Q: What does PBEsol+D3(BJ) give for K2AlInTe4 (I-42m)?
A: The cell volume V is 476.5 Å³, the number of formula units Z is 2 and the volume per atom is 29.78 Å³.

Task: estimate the r²SCAN+rVV10 result for Ni2AlGe (P4/mmm).
Answer: cell volume V 47.26 Å³, number of atoms in the cell 4 and volume per atom 11.81 Å³

Task: estimate the r²SCAN result for LiGaSi2O6 clinopyroxene (C2/c).
Answer: cell volume V (40 atoms) 406.4 Å³

Task: estimate the GGA-PBEsol result for MgZn (Pmmn).
Answer: cell volume V 69.31 Å³, number of formula units Z 2 and volume per atom 17.33 Å³

Task: estimate the r²SCAN+rVV10 result for CrSiTe3 (R-3).
Answer: cell volume V (hexagonal axes, Z = 6) 837.0 Å³

Q: What does RPBE give for Ta2O5 (Cmmm)?
A: The cell volume V (Z = 2) is 200.4 Å³ and the volume per atom is 14.31 Å³.

Q: What does HSE give for BeZnHgSe3 (Cm)?
A: The cell volume V (Z = 2) is 271.8 Å³.

Task: estimate the r²SCAN+rVV10 result for C16H17N3O2 (P-1).
Answer: cell volume V 685.5 Å³ and number of formula units Z 2

Q: What does GGA-PBEsol give for Zr5Zn4Al (P4/mmm)?
A: The cell volume V (Z = 1) is 179.7 Å³.

Task: estimate the r²SCAN+rVV10 result for Sn (P6/mmm).
Answer: cell volume V 27.04 Å³, number of atoms in the cell 1 and volume per atom 27.04 Å³

Q: What does GGA-PBEsol give for Cs3WO8 (I-42m)?
A: The cell volume V (24 atoms) is 445.8 Å³.

Task: estimate the DFT-LDA result for GeSi4 (I-4m2).
Answer: cell volume V 399.3 Å³, number of formula units Z 4 and volume per atom 19.96 Å³